Calculated properties

| compound | symmetry | method | remark | result |
|---|---|---|---|---|
| fluorite-type PtSn2 | Fm-3m | OFR2 | - | unit cell volume 268.8 Å³; number of atoms in the cell 12 |
| GeSi4C4Sn | P3m1 | rev-vdW-DF2 | - | cell volume V 134.1 Å³; number of formula units Z 1 |
| B2 MgSc | Pm-3m | DFT-PBEsol | - | unit cell volume (2 atoms) 45.12 Å³ |
| Mn3Pt4Ni4 | Immm | SevenNet-l3i5 (machine-learned potential) | not the ground state; doubtful: it relaxed to a cell whose proportions differ from the given one's by over 8% | unit cell volume (22 atoms) 295.1 Å³; volume per atom 13.42 Å³ |
| HfSe2 | Fddd | PET-OMat-S (machine-learned potential) | - | volume of the conventional unit cell (72 atoms) 1895 Å³; volume per atom 26.32 Å³ |
| LaCoO3 | Imma | DFT-PBEsol | - | unit cell volume 216.1 Å³; number of formula units Z 4 |
| rock-salt CuO | - | SevenNet-l3i5 (machine-learned potential) | - | volume of the conventional unit cell 76.06 Å³; number of atoms in the cell 8; volume per atom 9.507 Å³ |
| Ti2S | P63/mmc | GFN1-xTB (tight binding) | - | unit-cell volume 100.5 Å³; number of formula units Z 2; volume per atom 16.74 Å³ |
| Mg2Pd2Sn | P-3m1 | DFT-r2SCAN | - | unit cell volume 96.20 Å³; number of atoms in the cell 5; volume per atom 19.24 Å³ |
| ZnSnSeTe | Amm2 | DFT (LDA) | - | unit cell volume (8 atoms) 201.4 Å³ |
| C2H6Se2 | Fdd2 | r²SCAN+rVV10 | - | unit cell volume 1957 Å³; number of atoms in the cell 160 |
| Ca2Ag | I4/mcm | DFT-PBEsol | - | cell volume 356.7 Å³; number of formula units Z 4 |
| LaFe2Ga3 | Cmcm | DFT-r2SCAN | - | cell volume (24 atoms) 426.0 Å³ |
| NaInTe2 | I-42d | DFT-HSE06 | - | cell volume (Z = 4) 619.8 Å³; volume per atom 38.74 Å³ |
| Cd2HgS3 | Cmc21 | DFT-r2SCAN | - | conventional cell volume 616.9 Å³; number of atoms in the cell 24 |
| Ge | - | DFT-r2SCAN | - | unit-cell volume (8 atoms) 182.6 Å³; volume per atom 22.82 Å³ |
| NbTa | P4/mmm | MACE-MPA-0 (machine-learned potential) | - | cell volume V (2 atoms) 37.13 Å³; volume per atom 18.57 Å³ |
| KLaRu2Se6 | P4/mmm | MACE-MPA-0 (machine-learned potential) | - | unit cell volume 237.3 Å³; number of formula units Z 1 |
| NbW3 | Immm | LAK | - | conventional cell volume (Z = 2) 134.5 Å³ |
| CdZn3Ni36O40 | P-1 | DFT-HSE06 | - | unit cell volume (80 atoms) 740.0 Å³ |
| Bi7Ta3O18 | P1 | r²SCAN+rVV10 | - | unit-cell volume 802.5 Å³; number of atoms in the cell 56 |
| AlB3P4 | Cm | DFT-r2SCAN | - | unit cell volume (Z = 2) 220.6 Å³ |
| ZrPt2Si3 | Pmc21 | DFT (LDA) | - | unit cell volume (12 atoms) 189.5 Å³ |
| Na2O | P42/mnm | optB88-vdW | - | unit-cell volume 101.5 Å³; number of formula units Z 2; volume per atom 16.91 Å³ |
| Ta5Nb3C8 | R-3m | MACE-MPA-0 (machine-learned potential) | - | unit cell volume (hexagonal axes) 541.7 Å³; number of atoms in the cell 48; volume per atom 11.29 Å³ |
| Zr2InMg | P4/mmm | BLYP | - | cell volume V (4 atoms) 92.31 Å³ |
| Nb3Pd4C3 | P4/nmm | DFT-r2SCAN | - | volume of the conventional unit cell (Z = 2) 257.6 Å³ |
| HfSi5N8 | Pm | SevenNet-l3i5 (machine-learned potential) | - | cell volume V 163.4 Å³; number of formula units Z 1 |
| TiO2-B | - | DFT (LDA) | - | volume of the unit cell (Z = 8) 277.9 Å³ |
| KCo2Al8Si | Cmmm | DFT-r2SCAN | - | unit cell volume (Z = 2) 410.4 Å³; volume per atom 17.10 Å³ |
| Lu2BeO4 | I4/mmm | DFT-HSE06 | - | unit cell volume (14 atoms) 138.2 Å³ |
| Mg2TeSO8 | P-4m2 | DFT-HSE06 | - | volume of the conventional unit cell (Z = 1) 271.2 Å³ |